When rhombohedral ScHCl (R-3m, no. 166) is calculated with r²SCAN+rVV10, the scandium 3d occupation number per atom is 1.8, the occupied Sc 3d band center relative to the Fermi level is -3.88 eV, the hydrogen 1s occupation number per atom is 1.2, the occupied H 1s band center relative to the Fermi level is -6.52 eV, the chlorine 3p occupation number per atom is 5.4 and the occupied Cl 3p band center relative to the Fermi level is -6.13 eV. We ran r²SCAN+SOC on free carriers (electrons) in HZO (Cmmm, no. 65) and found that its highest power factor normalised by the relaxation time at room temperature is 16 ×10¹⁰ W/(m K² s), its highest power factor normalised by the relaxation time at 600 K is 46 ×10¹⁰ W/(m K² s) and its highest power factor normalised by the relaxation time at 900 K is 81 ×10¹⁰ W/(m K² s). We ran r²SCAN+rVV10 on InSnTe (R-3m) (at 300 K) and found that its phonon thermal conductivity is 4.4 W/m·K, its isotopically pure lattice thermal conductivity is 4.5 W/m·K, its lattice thermal conductivity of a polycrystal with 100 nm grains is 2.3 W/m·K, its lattice thermal diffusivity is 4.0 mm²/s, its CV per unit volume is 1.12 MJ/(m³ K) and its heat-capacity-weighted mean anharmonic linewidth relative to frequency (%) is 1.3. We ran r²SCAN with HSE06 band edges on P_N in β-strontium imide (in the growth regime where the defect forms most readily) (remark: further charges may be stable) and found that its energy of defect formation with the Fermi level at the gap centre is 1.96 eV. We ran HSE06+SOC on holes in LiBeN (P21/c) and found that its highest power factor normalised by the relaxation time at room temperature is 12 ×10¹⁰ W/(m K² s), its highest power factor normalised by the relaxation time at 600 K is 27 ×10¹⁰ W/(m K² s) and its highest power factor normalised by the relaxation time at 900 K is 42 ×10¹⁰ W/(m K² s). We ran r²SCAN+SOC on free carriers (electrons) in orthorhombic Ba4RhSbO8 (Cmmm, no. 65) (remark: The undoped crystal's own electrons and holes change the coefficient by 10 μV/K or more up to 10¹⁹ per cm³ at 600 K and up to 10¹⁹ at 900 K, and the second set's often at heavier doping and lower temperature too. Those values hang on the gap, and on giving electrons and holes the same relaxation time. r2SCAN usually makes a gap too narrow. HSE06 gives these bands a gap of 1.84 eV) and found that its highest power factor normalised by the relaxation time at room temperature is 9.2 ×10¹⁰ W/(m K² s), its highest power factor normalised by the relaxation time at 600 K is 18 ×10¹⁰ W/(m K² s) and its highest power factor normalised by the relaxation time at 900 K is 27 ×10¹⁰ W/(m K² s). We ran r²SCAN on orthorhombic K3BS3O12 (Ibca, no. 73) and found that its formation energy relative to the convex hull is 0.0 meV atom⁻¹, its cohesion energy is 4.63 eV/atom and its density ρ is 2.44 g/cm3. We ran PET-OMAD-S (machine-learned potential) on orthorhombic ScInN2 (Pmmn, no. 59) and found that its bulk elastic modulus is 177 GPa. We ran DFT-LDA on the (11-20) surface of rhombohedral Al5As3Sb2 (R3m, no. 160) (4.1 Å slab) and found that its computed minimum direct band gap is 1.835 eV. We ran HSE on H_i in tetragonal InAsS4 (I-4, no. 82) and found that its (+/-) charge transition level above the VBM is 1.76 eV and its (+/-) charge transition level below the CBM is 1.18 eV. We ran r²SCAN on the (11-1) surface of monoclinic Ba2PbSc2S6 (C2/c, no. 15) and found that its γ_surf is 0.43 J/m^2. When hexagonal Mg3NiIn3Ge2 (P-62m, no. 189) is calculated with r²SCAN, the L* value is 84, the color coordinate a* is -1, the color parameter b* is 4 and the metric chroma C*ab is 4.